| compound | space group | method | effective electron mass in the c direction [m_e] | a-axis electron effective mass [m_e] | electron effective mass along the b axis [m_e] |
|---|---|---|---|---|---|
| PtNaCsP$_{2}$ | Cmcm, no. 63 | r2SCAN+rVV10 | 0.088 | 0.59 | 0.92 |